Simulation summary

1. AuO (space group P21/c): TM unit cell volume 114.5 Å³, number of formula units Z 4, volume per atom 14.31 Å³
2. W5Ge (space group P4/nmm, tetragonal): DFT (r2SCAN) cell volume (12 atoms) 187.6 Å³
3. C6H28N6S6Si2 (space group P-1, triclinic): MACE-MPA-0 (machine-learned potential) unit-cell volume (Z = 2) 1085 Å³
4. La2ScZn (space group P4mm, tetragonal): hybrid DFT (HSE06) (remark: doubtful: it relaxed to a cell whose proportions differ from the given one's by over 8%) cell volume 115.8 Å³, number of atoms in the cell 4, volume per atom 28.96 Å³
5. AuSnO(BO3) (space group P-1, triclinic): r2SCAN+rVV10 volume of the conventional unit cell 193.2 Å³, number of formula units Z 2
6. SnO2 (space group Fd-3m): rigid-ion Morse (force field) unit cell volume 695.5 Å³, number of formula units Z 8
7. B2AlP2N (space group P3m1, trigonal): DFT-PBE volume of the conventional unit cell 71.12 Å³, number of atoms in the cell 6
8. Na2InAlS4 (space group I-4, tetragonal): DFT (r2SCAN) unit-cell volume 390.8 Å³, number of atoms in the cell 16
9. K6Mn9Te4O24 (space group P-1, triclinic): r2SCAN+U conventional cell volume 636.0 Å³, number of formula units Z 1
10. CsRu2Sb2 (space group I4/mmm, tetragonal): DFT (r2SCAN) unit cell volume 283.6 Å³, number of atoms in the cell 10
11. CeIr3B2 (space group P6/mmm): DFT (r2SCAN) cell volume V (6 atoms) 81.54 Å³, volume per atom 13.59 Å³
12. KCrTe2 (space group Fd-3m): DFT (r2SCAN) unit cell volume (64 atoms) 1869 Å³
13. HfSn3S8 (space group P-3m1, trigonal): r2SCAN+D3(BJ)-ATM cell volume V 278.4 Å³, number of atoms in the cell 12
14. NiCu3In2 (space group P-3m1, trigonal): TM unit cell volume (6 atoms) 84.45 Å³
15. MnTaMoIr (space group P4/nmm, tetragonal): PET-OMat-S (machine-learned potential) volume of the unit cell (Z = 2) 123.1 Å³
16. W3VS8 (space group Pmm2): r2SCAN+D3(BJ) unit cell volume 212.3 Å³, number of atoms in the cell 12, volume per atom 17.69 Å³
17. KBiZr2O6 (space group R3, rhombohedral): DFT-PBEsol volume of the conventional unit cell (hexagonal axes) 421.3 Å³, number of formula units Z 3, volume per atom 14.04 Å³
18. Y3Rh5B2 (space group P4/mbm, tetragonal): DFT (r2SCAN) unit cell volume 311.4 Å³, number of formula units Z 2, volume per atom 15.57 Å³
19. HfSnO4 (space group P2/c, monoclinic): MACE-MPA-0 (machine-learned potential) cell volume V 169.7 Å³, number of formula units Z 2
20. SrFe2PAs (space group I4mm): r2SCAN-L unit-cell volume (Z = 2) 172.8 Å³
21. RhNi3 (space group P6_3/mmc, hexagonal): SevenNet-0 (machine-learned potential) unit-cell volume 94.61 Å³, number of atoms in the cell 8, volume per atom 11.83 Å³
22. Ru2Ni6SiGe3 (space group Pm, monoclinic): DFT-PBEsol unit cell volume 143.5 Å³, number of formula units Z 1, volume per atom 11.96 Å³
23. Cs4Br3Cl (space group Im-3m, cubic): DFT-PBEsol cell volume 595.9 Å³, number of formula units Z 2
24. SrZn2O3 (space group Cmc2_1, orthorhombic): r2SCAN+rVV10 unit cell volume 336.2 Å³, number of formula units Z 4